According to r²SCAN+rVV10, VSbTe4 (space group #12) has a minimum V–Te interatomic distance of 2.74 Å and a minimum Sb–Te interatomic distance of 2.95 Å.